Simulation summary

According to r2SCAN+rVV10, tetragonal NbPd3 (101) on a tetragonal Zr2Si (211) substrate has a work of separation of 4.09 J/m², a shortest distance across of 2.38 Å and a contact potential of 0.44 eV.

At the r2SCAN+U level, the (100) face of CrSnGeO6 [P42nm, no. 102] (top layer 2 O, then O) shows an outer atoms move out from slab middle (O) of 0.12 Å.

According to r2SCAN+rVV10, C11H15N3O2 [C2/c] has an electron effective mass of 4.00 m_e.

According to r²SCAN, LaScIn6 [P4/mmm, no. 123] has a colour CIELAB (L*) of 87, a colour CIELAB (a*) of -1, a colour CIELAB (b*) of 5 and a colour CIELAB (C*) of 5.